Au2Al3Si5 (P2/c); PET-MAD, harmonic, at constant volume, on a structure that the potential relaxed and DFT didn't; lattice specific heat Cv at 298 K (harmonic phonons, ML potential): 215 J/(mol K)
MgPdBi2 intermetallic (P-3m1, #164); PET-MAD, harmonic, at constant volume, on a structure that the potential relaxed and DFT didn't; lattice specific heat Cv at 298 K (harmonic phonons, ML potential): 96.8 J/(mol K)